According to Boltzmann equation in r2SCAN+rVV10, Cu2AlBS4 (#82) (temperature: 100) has a directionally averaged lattice thermal conductivity κL at 100 K from the r2SCAN phonon BTE of 35.35 W m-1 K-1, a 100 K lattice thermal conductivity (LTC) in the lowest-κ direction from r2SCAN Boltzmann transport calculations of 33.42 W m-1 K-1, a κL anisotropy (max/min) at 100 K from the r²SCAN phonon BTE of 1.17, a mean fractional phonon linewidth at T = 100 K from r²SCAN Boltzmann transport calculations of 0.47 % and a Wigner coherence term as a fraction of the total lattice thermal conductivity at 100 K (r2SCAN, Boltzmann transport) of 0.07 %.